At the r²SCAN+rVV10 shifted to the HSE06 gap level, Br1 Te2 Tl1 U1 (P2_1/m) shows a theoretical absorption onset energy minus bandgap of 0.34 eV, an absorption threshold for vertical transitions at α = 10 μm⁻¹ of 1.97 eV, a direct optical absorption coefficient α at λ = 589 nm of 13 per μm and an ideal PCE at 0.5 μm absorber thickness (direct transitions only) of 23.7 %.

At the r²SCAN+rVV10 shifted to the HSE06 gap level, C28H18N4O4S4 (P-1) shows a theoretical absorption onset energy minus bandgap of 0.18 eV, an absorption threshold for vertical transitions at α = 10 μm⁻¹ of 3.51 eV, a direct optical absorption coefficient α at λ = 589 nm of 2.2 per μm and an ideal PCE at 0.5 μm absorber thickness (direct transitions only) of 11.9 %.

At the r²SCAN shifted to the HSE06 gap level, Ag5Zn2F12 (C2/m) shows a theoretical absorption onset energy minus bandgap of 0.01 eV, an absorption threshold for vertical transitions at α = 10 μm⁻¹ of 1.66 eV, a direct optical absorption coefficient α at λ = 589 nm of 25 per μm and an ideal PCE at 0.5 μm absorber thickness (direct transitions only) of 31.4 %.

At the r²SCAN shifted to the HSE06 gap level, As2 Ca1 Sn1 Zn1 (Cmc2_1) shows a theoretical absorption onset energy minus bandgap of 0.28 eV, an absorption threshold for vertical transitions at α = 10 μm⁻¹ of 2.05 eV, a direct optical absorption coefficient α at λ = 589 nm of 13 per μm and an ideal PCE at 0.5 μm absorber thickness (direct transitions only) of 26.9 %.

According to r²SCAN+U shifted to the HSE06 gap, F1 O3 V2 (Amm2) has a theoretical absorption onset energy minus bandgap of 0.08 eV, an absorption threshold for vertical transitions at α = 10 μm⁻¹ of 2.27 eV, a direct optical absorption coefficient α at λ = 589 nm of 0.00 per μm and an ideal PCE at 0.5 μm absorber thickness (direct transitions only) of 17.8 %.

According to r²SCAN+rVV10 shifted to the HSE06 gap, K2 Np1 Se6 Y2 (C2/m) has a theoretical absorption onset energy minus bandgap of 0.28 eV, an absorption threshold for vertical transitions at α = 10 μm⁻¹ of 3.17 eV, a direct optical absorption coefficient α at λ = 589 nm of 0.00 per μm and an ideal PCE at 0.5 μm absorber thickness (direct transitions only) of 7.5 %.

According to r²SCAN shifted to the HSE06 gap, Be2 Se1 Te1 (P-4m2) has a theoretical absorption onset energy minus bandgap of 1.08 eV, an absorption threshold for vertical transitions at α = 10 μm⁻¹ of 4.96 eV, a direct optical absorption coefficient α at λ = 589 nm of 0.00 per μm and an ideal PCE at 0.5 μm absorber thickness (direct transitions only) of 2.3 %.

According to r²SCAN+U+rVV10 shifted to the HSE06 gap, Ag1 Br6 Mn1 Na1 (P312) has a theoretical absorption onset energy minus bandgap of 0.10 eV, an absorption threshold for vertical transitions at α = 10 μm⁻¹ of 0.76 eV, a direct optical absorption coefficient α at λ = 589 nm of 34 per μm and an ideal PCE at 0.5 μm absorber thickness (direct transitions only) of 19.1 %.

At the r²SCAN shifted to the HSE06 gap+SOC level, AgPb2Br5 (C2/c) shows a theoretical absorption onset energy minus bandgap of 0.20 eV, an absorption threshold for vertical transitions at α = 10 μm⁻¹ of 3.49 eV, a direct optical absorption coefficient α at λ = 589 nm of 0.00 per μm and an ideal PCE at 0.5 μm absorber thickness (direct transitions only) of 10.1 %.

According to r²SCAN+rVV10 shifted to the HSE06 gap, Cs1 H1 Na1 P1 (P3m1) has a theoretical absorption onset energy minus bandgap of 0.17 eV, an absorption threshold for vertical transitions at α = 10 μm⁻¹ of 2.98 eV, a direct optical absorption coefficient α at λ = 589 nm of 0.00 per μm and an ideal PCE at 0.5 μm absorber thickness (direct transitions only) of 17.2 %.

According to r²SCAN+U+rVV10 shifted to the HSE06 gap, Cs2 I5 Ti1 (I4mm) has a theoretical absorption onset energy minus bandgap of 0.60 eV, an absorption threshold for vertical transitions at α = 10 μm⁻¹ of 3.54 eV, a direct optical absorption coefficient α at λ = 589 nm of 0.00 per μm and an ideal PCE at 0.5 μm absorber thickness (direct transitions only) of 2.9 %.

According to r²SCAN+rVV10 shifted to the HSE06 gap, F1 Hg2 Tl1 (Pmmn) has a theoretical absorption onset energy minus bandgap of 0.86 eV, an absorption threshold for vertical transitions at α = 10 μm⁻¹ of 1.35 eV, a direct optical absorption coefficient α at λ = 589 nm of 23 per μm and an ideal PCE at 0.5 μm absorber thickness (direct transitions only) of 0.9 %.